Computed values

r2SCAN+rVV10 run on C20H10Cl2N2O2 in P-1 finished: energy above the hull (EAH) = 244 meV/atom, E_coh per atom = 5.57 eV/atom, mass density = 1.79 g/cm³
hybrid DFT (HSE06) run on Bi4Cu3La3 in I-43d finished: computed minimum direct band gap = 0.59 eV, computed fundamental gap including spin–orbit effects = 0.25 eV
r2SCAN+rVV10 run on ordered Sr0.5Ca0.5S in P4/nmm, at 600 K finished: phonon thermal conductivity along the a axis = 5.4 W/(m·K), κ_lat (b axis) = 5.4 W/(m·K), c-axis lattice thermal conductivity = 3.5 W/(m·K)
rev-vdW-DF2 run on NiCoBa2Sb2 in P-6m2 (remark: doubtful: it includes the strain energy of another functional's geometry) finished: formation energy per atom = -0.51 eV/atom
DFT (r2SCAN) run on YPd3S4 in Pm-3n finished: density of states at the Fermi energy = 0.42 per eV per atom
DFT (r2SCAN) run on L10 ZnPd in P4/mmm finished: average Bader charge of Pd = -0.48 e, average Bader charge of Zn = 0.48 e
hybrid DFT (HSE06) run on CdSr2O3 in Imm2, +0.8% biaxial strain in the (001) plane finished: minimum optical phonon frequency ω_min at the Γ point (imaginary modes negative) = -51.09 cm-1
r2SCAN+rVV10 with HSE06 band edges run on S2I2O11 in P21/c, F on O's site, site 4e at 0.08 0.67 0.68, in equilibrium with the phases into which the crystal would decompose finished: formation energy with the Fermi level at midgap = 0.34 eV
DFT (r2SCAN) run on SrCrSeO6 in C2 finished: effective mass of electrons at an angle of 19° to the normal of the (100) plane = 11 mₑ, electron effective mass along a direction 19° from [001] = 35 mₑ
DFT (r2SCAN) run on RuNaCsF6 in P312 finished: E_coh per atom = 4.02 eV/atom, mass density = 3.42 g/cm³
DFT (r2SCAN) run on Ni4As3SeS4 in R3 finished: volume = 15.6 Å³ per atom
DFT (r2SCAN) run on Li3GaSiO5 in Pna21 finished: computed minimum direct band gap = 4.69 eV
r2SCAN+rVV10 run on amorphous Sb8Te82Se10 (remark: a learned potential made the glass) finished: harmonic phonon specific heat at 100 K = 0.174 J/(g K), harmonic phonon specific heat at 150 K = 0.189 J/(g K), harmonic phonon specific heat at 200 K = 0.195 J/(g K), harmonic phonon specific heat at 250 K = 0.198 J/(g K), harmonic phonon specific heat at 300 K = 0.200 J/(g K), harmonic phonon specific heat at 400 K = 0.202 J/(g K)
DFT (r2SCAN) run on Sn2Cu2Ca in C2/m finished: color coordinate L* = 76, CIE 1976 a* coordinate = 0.00, b* (CIELAB color) = 0.00, chroma (C*_ab) = 0.00
DFT (r2SCAN) run on BaCuGe in Pnma finished: minimum Cu–Ge interatomic distance = 2.39 angstrom, minimum Ba–Cu interatomic distance = 3.28 angstrom
r2SCAN with HSE06 band edges run on SrAl2O4 in P21, interstitial Al (remark: further charges may be stable) finished: zero-phonon line (ZPL) for hole capture at q = +1 = 3.95 eV, Franck–Condon shift for hole capture at charge +1 = 1.26 eV, average phonon energy for hole capture in charge state +1 = 68 meV, lower bound on the HR factor for hole capture at charge +1 = 18.7, classical nonradiative hole-trapping barrier (defect charge +1 before capture) = 1.43 eV, emission peak energy for radiative hole capture in charge state +1 = 2.68 eV